HSE06+D3(BJ) run on Zr3V2Se10 in C2/m (remark: another spin order may be lower) finished: magnetic moment = 2.09 μB/formula unit